{"compound": "RbCu4S3", "space_group": "P4/mmm", "method": "PET-OMat-S (machine-learned potential)", "unit cell volume (Z = 1) [Å³]": 146.1}
{"compound": "AgBiTeCl2", "space_group": "Cmcm", "method": "rev-vdW-DF2", "unit-cell volume (20 atoms) [Å³]": 561.3, "volume per atom [Å³]": 28.06}
{"compound": "ThSnPo", "space_group": "I4/mmm", "method": "r²SCAN+rVV10", "unit cell volume [Å³]": 369.7, "number of formula units Z": 4}
{"compound": "Ti6PdPt", "space_group": "Pm-3", "method": "MACE-MPA-0 (machine-learned potential)", "cell volume V (Z = 1) [Å³]": 128.1}
{"compound": "TaTiMo2", "space_group": "Cmmm", "method": "EAM (force field)", "conventional cell volume (8 atoms) [Å³]": 132.7, "volume per atom [Å³]": 16.58}
{"compound": "Pb5Bi", "space_group": "R32", "method": "SevenNet-l3i5 (machine-learned potential)", "unit cell volume (hexagonal axes) [Å³]": 575.6, "number of formula units Z": 3}
{"compound": "Mg2RhAl3", "space_group": "R-3m", "method": "GGA-PBEsol", "unit-cell volume (hexagonal axes) [Å³]": 299.0, "number of atoms in the cell": 18}
{"compound": "K3BaSe2Cl", "space_group": "P4/mmm", "method": "rev-vdW-DF2", "unit cell volume [Å³]": 277.2, "number of formula units Z": 1}
{"compound": "LaNiAl3", "space_group": "I4mm", "method": "r2SCAN meta-GGA", "volume of the conventional unit cell (Z = 2) [Å³]": 192.5}
{"compound": "Mg2SnGe2O8", "space_group": "C2/m", "method": "r2SCAN meta-GGA", "unit-cell volume (Z = 2) [Å³]": 284.0}
{"compound": "BiSnTe2", "space_group": "Cmcm", "method": "r²SCAN+rVV10", "unit cell volume (Z = 4) [Å³]": 509.3}
{"compound": "MgAuAs", "space_group": "Pnma", "method": "r²SCAN+rVV10", "cell volume (Z = 4) [Å³]": 227.9, "volume per atom [Å³]": 18.99}
{"compound": "Zr2TaSe2S3Te", "space_group": "Cm", "method": "HSE06+D3(BJ)", "unit cell volume [Å³]": 397.6, "number of atoms in the cell": 18}
{"compound": "Na2CdSiSe4", "space_group": "I-42m", "method": "r²SCAN+rVV10", "cell volume V [Å³]": 373.8, "number of atoms in the cell": 16}
{"compound": "RbReN2S", "space_group": "Pbcm", "method": "r2SCAN meta-GGA", "unit cell volume [Å³]": 513.6, "number of atoms in the cell": 20, "volume per atom [Å³]": 25.68}
{"compound": "PdGeS4", "space_group": "P2/m", "method": "rev-vdW-DF2", "conventional cell volume [Å³]": 117.8, "number of atoms in the cell": 6}